Simulation summary

Within GGA-PBEsol, Mg2GaVP4 (space group I-4, no. 82) is found to have a unit-cell volume of 348.6 Å³ and a number of atoms in the cell of 16.
Cs2SrNpO6 (space group Fm-3m, no. 225) was studied in r²SCAN, where its unit-cell volume equals 738.8 Å³, its number of atoms in the cell equals 40 and its volume per atom equals 18.47 Å³.
CaPbBi2 (space group P4/mmm) was studied in r2SCAN+rVV10, where its unit-cell volume equals 120.3 Å³, its number of atoms in the cell equals 4 and its volume per atom equals 30.08 Å³.
ZrTiTa2Si4Ge4 (space group Pmm2, no. 25) was studied in MACE-MPA-0 (machine-learned potential), where its unit-cell volume equals 199.9 Å³ and its number of atoms in the cell equals 12.
Within HISS, TiFePt2 (space group Fmmm) (remark: doubtful) is found to have a unit-cell volume of 233.0 Å³ and a number of atoms in the cell of 16.
Within rev-vdW-DF2, Ti3S2SeTe3 (space group R3, no. 146) is found to have a unit-cell volume (hexagonal axes) of 630.7 Å³, a number of formula units Z of 3 and a volume per atom of 23.36 Å³.
Within SevenNet-0 (machine-learned potential), Mg2CeSi2 (space group P4/mmm) is found to have a unit-cell volume (5 atoms) of 103.9 Å³ and a volume per atom of 20.78 Å³.
K2HCl (space group P4/mmm, no. 123) was studied in r2SCAN+rVV10, where its unit-cell volume equals 111.5 Å³ and its number of atoms in the cell equals 4.
Within r2SCAN+rVV10, BaSr2PbCl8 (space group Pmmm, no. 47) is found to have a unit-cell volume of 348.6 Å³, a number of formula units Z of 1 and a volume per atom of 29.05 Å³.
Within r²SCAN, BaLaZn3In (space group P3m1, no. 156) is found to have a unit-cell volume of 163.1 Å³ and a number of formula units Z of 1.
TiMo2Al9 (space group Fmmm, no. 69) was studied in EAM (force field) (remark: doubtful: it relaxed to a cell whose proportions differ from the given one's by over 8%), where its unit-cell volume (48 atoms) equals 815.2 Å³ and its volume per atom equals 16.98 Å³.
zinc blende indium arsenide (space group F-43m, no. 216) was studied in r2SCAN+D4, where its unit-cell volume (8 atoms) equals 225.5 Å³ and its volume per atom equals 28.19 Å³.
lithium hexahydridoplatinate(IV) (space group Fm-3m, no. 225) was studied in GGA-PBEsol, where its unit-cell volume (36 atoms) equals 288.2 Å³ and its volume per atom equals 8.006 Å³.
Within MACE-MPA-0 (machine-learned potential), Mg3HgO4 (space group Cmmm, no. 65) is found to have a unit-cell volume (16 atoms) of 176.0 Å³.
Within HSE, V5Pd (space group P4/mmm, no. 123) is found to have a unit-cell volume (6 atoms) of 79.89 Å³ and a volume per atom of 13.32 Å³.
Within r2SCAN+rVV10, LiMgGa2Br5 (space group Cmc21) is found to have a unit-cell volume (36 atoms) of 960.8 Å³ and a volume per atom of 26.69 Å³.
BaSrTiSnO6 (space group F-43m, no. 216) was studied in MACE-MPA-0 (machine-learned potential), where its unit-cell volume (40 atoms) equals 535.2 Å³.
Mg2GeCuO4 (space group R3m, no. 160) was studied in GGA-PBE, where its unit-cell volume (hexagonal axes) equals 253.4 Å³ and its number of atoms in the cell equals 24.
MnCoPd2Ni8 (space group I4mm) was studied in GGA-PBEsol, where its unit-cell volume equals 271.9 Å³ and its number of atoms in the cell equals 24.
Within r2SCAN+D3(BJ), PtNiTe4 (space group P2/m, no. 10) is found to have a unit-cell volume (Z = 1) of 142.0 Å³ and a volume per atom of 23.67 Å³.
Pd2CuAl3 (space group P4/mmm, no. 123) was studied in r²SCAN, where its unit-cell volume (Z = 1) equals 82.72 Å³.
Nb3MoTe8 (space group Pm) was studied in optB86b-vdW, where its unit-cell volume equals 312.7 Å³ and its number of atoms in the cell equals 12.
Within GGA-PBEsol, wurtzite copper(I) iodide (space group P6_3mc, no. 186) is found to have a unit-cell volume (Z = 2) of 104.3 Å³ and a volume per atom of 26.07 Å³.
CsGaSnTe4 (space group C2/c) was studied in r2SCAN+rVV10, where its unit-cell volume (Z = 8) equals 2463 Å³ and its volume per atom equals 43.98 Å³.
Within rSCAN, GaAlN2 (space group P3m1, no. 156) is found to have a unit-cell volume of 44.26 Å³ and a number of atoms in the cell of 4.
Within r2SCAN+rVV10, La4SnBiSe2 (space group P2/m, no. 10) is found to have a unit-cell volume of 257.0 Å³ and a number of formula units Z of 1.
UHg2 (space group P6/mmm, no. 191) was studied in GGA-PBEsol, where its unit-cell volume equals 65.60 Å³, its number of atoms in the cell equals 3 and its volume per atom equals 21.87 Å³.
Within r²SCAN, Ta2WRe (space group Fm-3m, no. 225) is found to have a unit-cell volume of 263.5 Å³ and a number of atoms in the cell of 16.
CsPb2Cl5 (space group Immm, no. 71) was studied in PET-OMAD-S+D3(BJ) (machine-learned potential), where its unit-cell volume (16 atoms) equals 461.1 Å³.
Within PET-OMAD-S (machine-learned potential), K2MgSnTe4 (space group I-42m, no. 121) is found to have a unit-cell volume of 525.5 Å³, a number of formula units Z of 2 and a volume per atom of 32.84 Å³.
Within r²SCAN, Sr2ScAu3Sn4 (space group P-4m2, no. 115) is found to have a unit-cell volume (Z = 1) of 255.9 Å³.
Sc8SiC5 (space group I-4, no. 82) was studied in r²SCAN, where its unit-cell volume (28 atoms) equals 423.0 Å³.